Computed values

When Zn2CaN2 in P-3m1 is calculated with r2SCAN with spin–orbit coupling, the undoped Seebeck coefficient with scattering by density of states (600 K) is -936 μV/K and the undoped Seebeck coefficient with scattering by density of states (900 K) is -621 μV/K. When CoP2 (cobalt diphosphide) in P2_1/c is calculated with HSE06 with spin–orbit coupling, the undoped Seebeck coefficient with scattering by density of states (600 K) is 578 μV/K and the undoped Seebeck coefficient with scattering by density of states (900 K) is 353 μV/K. When CdCu2GeTe2Se2 in C2 is calculated with r2SCAN with spin–orbit coupling (remark: The undoped crystal's own electrons and holes change the coefficient by 10 μV/K or more up to 10¹⁸ per cm³ at 300 K, up to 10¹⁹ at 600 K and up to 10²⁰ at 900 K, and the second set's often at heavier doping and lower temperature too. Those values, of which some even have their sign reversed, hang on the gap, and on giving electrons and holes the same relaxation time. r2SCAN usually makes a gap too narrow. HSE06 gives these bands a gap of 0.69 eV), the undoped Seebeck coefficient with scattering by density of states (300 K) is -239 μV/K, the undoped Seebeck coefficient with scattering by density of states (600 K) is -121 μV/K and the undoped Seebeck coefficient with scattering by density of states (900 K) is -85 μV/K. We ran HSE06 with spin–orbit coupling on GeSe (germanium selenide) in R-3m and found that its undoped Seebeck coefficient with scattering by density of states (300 K) is -5 μV/K, its undoped Seebeck coefficient with scattering by density of states (600 K) is 35 μV/K and its undoped Seebeck coefficient with scattering by density of states (900 K) is 49 μV/K. When ZrGeSe3S in Cmc2_1 is calculated with HSE06 with spin–orbit coupling, the undoped Seebeck coefficient with scattering by density of states (600 K) is 700 μV/K and the undoped Seebeck coefficient with scattering by density of states (900 K) is 482 μV/K.